Simulation summary

InCrS₃ [Cmc2₁], isolated sheet, layer count 2 | rVV10 | cleaving energy 0.4 J/m²
HfZrSnS₆ [R3], isolated sheet, layer count 1 | rVV10 | cleaving energy 0.3 J/m²
CuS₂C₂O₆F₆ [P-1], isolated sheet, layer count 1 | r2SCAN+D3(BJ) | cleaving energy 0.1 J/m²
PdSe₆I₂ [P-1], isolated sheet, layer count 1 | HSE06+D3 | cleaving energy 0.2 J/m²
Lu₂CAt₂ [P-3m1], isolated sheet, layer count 3 | rVV10 | cleaving energy 0.4 J/m²
ordered MgBr₀.₅I₁.₅ [Pm], isolated sheet, layer count 2 | PET-MAD-S 1.6+D3(BJ) (machine-learned potential) | cleaving energy 0.2 J/m²
SnAu₂F₈ [P-1], isolated sheet, layer count 2 | r2SCAN+D3(BJ)-ATM | cleaving energy 0.3 J/m²